DFT results

At the PET-OMat-S (machine-learned potential) level, NdCuCoP2 (I-4m2) shows a volume of 15.3 Å³/atom.